Crystal  Symmetry  Method  Unit cell volume [Å³]  Number of atoms in the cell
ordered Ba0.5Ca0.5ZnAl  P-3m1  HSEsol  148.5  6